DFT results

crystal	symmetry	method	cell volume [Å³]	number of formula units Z
AlGaInP₃	P3m1, trigonal	DFT-r2SCAN	132.5	1